Compound  Space group  Theory  Refractive index at long wavelengths  Electronic permittivity  Refractive index at 589 nm  Birefringence at long wavelengths  Birefringence at 589 nm  Onset of direct absorption at 1 per μm [eV]
KEuPdO3  C2/m  r2SCAN shifted to the HSE06 gap  2.32  5.41  2.80  0.442  0.862  2.26
SrBi4S7  Cm  r2SCAN+rVV10 shifted to the HSE06 gap  3.14  9.84  3.67  0.221  0.380  2.21
Sr3Ga2Sb4  C2/c  r2SCAN+rVV10 shifted to the HSE06 gap  3.38  11.4  4.33  0.290  0.830  1.31
AcGaAlH  P3m1  r2SCAN shifted to the HSE06 gap  5.02  25.2  4.10  0.013  1.118  1.03